AuCeSe2SrTe (C2/m) by r²SCAN+rVV10 => energy above hull 90 meV/atom, cohesive energy 4.60 eV/atom, density 6.81 g/cm³
Ho3K3S8U (R-3m) by r²SCAN+rVV10 (remark: 4f levels left out) => energy above hull 16 meV/atom, density 4.54 g/cm³, net moment without 4f moments 0.00 μB per formula unit
Po2SeZn3 (Cc) by r²SCAN+rVV10 => energy above hull 23 meV/atom, cohesive energy 2.54 eV/atom, density 6.88 g/cm³, formation energy with spin-orbit coupling -0.364 eV/atom
CF2TbY (P3m1) by r²SCAN (remark: 4f levels left out) => energy above hull 0.0 meV/atom, density 6.69 g/cm³
C4H4N8O2 (P2_1/c) by r²SCAN+rVV10 => energy above hull 351 meV/atom, cohesive energy 4.73 eV/atom, density 1.88 g/cm³
BrCsI2Mn (I4cm) by r²SCAN+U+rVV10 => energy above hull 59 meV/atom, density 4.60 g/cm³, formation energy with spin-orbit coupling -1.315 eV/atom
CoO7Rb2V2 (P-42_1m) by r²SCAN+U => energy above hull 0.0 meV/atom, density 3.45 g/cm³
Na2SrNpBr8 (P2/m) by r²SCAN+rVV10 => energy above hull 59 meV/atom, cohesive energy 3.57 eV/atom, density 4.18 g/cm³, formation energy with spin-orbit coupling -1.836 eV/atom
Bi2AuPuO8 (P-1) by r²SCAN => energy above hull 35 meV/atom, cohesive energy 4.29 eV/atom, density 9.22 g/cm³, formation energy with spin-orbit coupling -1.434 eV/atom
glaserite-type tripotassium sodium diselenate by r²SCAN => energy above hull 0.0 meV/atom, cohesive energy 3.78 eV/atom, density 3.20 g/cm³
Ba2CePaS6 (P2_1/c) by r²SCAN+rVV10 => energy above hull 0.0 meV/atom, cohesive energy 5.70 eV/atom, density 4.85 g/cm³, formation energy with spin-orbit coupling -2.292 eV/atom
CaF6LiRu (P-31c) by r²SCAN => energy above hull 36 meV/atom, cohesive energy 4.64 eV/atom, density 3.80 g/cm³
FGaO2Sn (P4mm) by r²SCAN => energy above hull 85 meV/atom, cohesive energy 4.49 eV/atom, density 5.79 g/cm³, formation energy with spin-orbit coupling -1.956 eV/atom
Cs4ZrTe4 (P42/nmc) by r²SCAN+rVV10 => energy above hull 0.0 meV/atom, cohesive energy 3.41 eV/atom, density 4.11 g/cm³, formation energy with spin-orbit coupling -1.278 eV/atom
Na4Pa3ScTe8 (R-3m) by r²SCAN+rVV10 => energy above hull 15 meV/atom, cohesive energy 4.23 eV/atom, density 6.25 g/cm³, formation energy with spin-orbit coupling -1.138 eV/atom
AgCo3Cs2F12 (C2/m) by r²SCAN+U => energy above hull 0.0 meV/atom, density 4.50 g/cm³